DFT results

According to PBEsol energies in the five-frequency model, Sb in the Cu matrix at 230 °C has an activation energy Q for solute diffusion of 1.72 eV.